{"compound": "InCdGaF6", "space_group": "P312", "method": "HSE", "strong-absorption edge at α = 10 × 10⁴ cm⁻¹ [eV]": 4.352, "optical reflectivity at a wavelength of 589 nm [%]": 5.895, "optical constant n at 589 nm": 1.641, "extinction coefficient k at 589 nm": 0.000, "optical constant n at 193 nm": 1.674, "extinction coefficient k at 193 nm": 0.546}